Computed values

ZnCrRhO4 (Imma) was studied in r2SCAN+U, where its abs(CQ) for Cr equals 2.86 MHz, its highest Cr NQR frequency equals 1.44 MHz, its Rh-site Vzz equals -0.98 ×10²¹ V/m² and its asymmetry parameter η of the Rh EFG tensor equals 0.69.

Within PBEsol, In2AlN2As (P3m1) (biaxially strained by +2% in the (0001) plane, cell otherwise fixed) is found to have a mean in-plane stress σ∥ (positive = tensile) of 4.119 GPa.

Within r2SCAN, BaYCu2Ga2 (P-3m1) (-1.2% uniaxial deformation along [1-100]) is found to have an avg. transverse strain εT of 0.341 %.

Sr4ZnMg (P4/mmm) was studied in r2SCAN, where its ΔHf equals -0.1 eV atom⁻¹.

VMoB3 (C2/m) ((2,2) superlattice) was studied in HSE06, where its computed bandgap energy equals 0.0 eV.

Within r2SCAN+rVV10, Cs2KUSe4 (P2/m) is found to have a ΔE_hull of 20 meV per atom, a cohesive energy (E_coh) of 3.89 eV atom⁻¹, a calculated density of 5.05 g/cc and a heat of formation with spin-orbit effects included of -1.486 eV atom⁻¹.

Within HSE06 with spin–orbit coupling, electron carriers in Ga2Si2O7 (P21/c) is found to have a thermoelectric power at 300 K and a carrier density of 1e+18 cm⁻³ of -376 uV/K, a thermoelectric power at 300 K and a carrier density of 1e+19 cm⁻³ of -188 uV/K and a thermoelectric power at 300 K and a carrier density of 1e+20 cm⁻³ of -56 uV/K.

Mg3Pd2Ga (Fd-3m) was studied in r2SCAN, where its average Bader charge of Mg equals 1.46 e, its average Bader charge of Pd equals -2.21 e and its average Bader charge of Ga equals 0.04 e.